MACE-MPA-0 (machine-learned potential) run on Li2TaNbS6 (space group R3) finished: unit cell volume (hexagonal axes) = 589.1 Å³, number of formula units Z = 3
r²SCAN+rVV10 run on skutterudite RhAs₃ finished: unit cell volume (Z = 8) = 608.3 Å³, volume per atom = 19.01 Å³
r2SCAN run on SrCaSi4 (space group I-4m2) finished: unit cell volume = 259.3 Å³, number of atoms in the cell = 12
r2SCAN run on ZrMoRu (space group #107) finished: unit cell volume (Z = 2) = 101.2 Å³